Crystal  Symmetry  Method  Cell volume V [Å³]  Number of atoms in the cell  Volume per atom [Å³]
GeSiSe₃  C2/m  optB86b-vdW  497.4  20  24.87